r²SCAN predicts that tantalum disilicide (TaSi2) in Cmcm, orthorhombic has an EPC constant λ of 0.597 and an electron mean free path at 300 K of 4.533 nm. r²SCAN gives WMo in C2/m, monoclinic an EPC constant λ of 0.324 and an electron mean free path at 300 K of 15.48 nm. r²SCAN gives LuZr3N4 in Cmmm, orthorhombic an EPC constant λ of 0.669 and an electron mean free path at 300 K of 5.490 nm. GGA-PBEsol gives Zr2CO in Pmma, orthorhombic (on the lattice of Zr2CN) an EPC constant λ of 0.346 and an electron mean free path at 300 K of 8.553 nm. r²SCAN predicts that Ba2AlSi in Amm2, orthorhombic (remark: doubtful) has an EPC constant λ of 0.922 and an electron mean free path at 300 K of 2.005 nm. r²SCAN gives MgHfRuCu in F-43m, cubic an EPC constant λ of 0.405 and an electron mean free path at 300 K of 6.095 nm. r²SCAN gives La2Si3 in Imm2, orthorhombic (remark: doubtful) an EPC constant λ of 0.295 and an electron mean free path at 300 K of 5.603 nm. GGA-PBEsol predicts that LaIn in Imma, orthorhombic has an EPC constant λ of 0.316 and an electron mean free path at 300 K of 8.441 nm. r²SCAN gives LaYGaZn in F-43m, cubic an EPC constant λ of 0.489 and an electron mean free path at 300 K of 5.071 nm.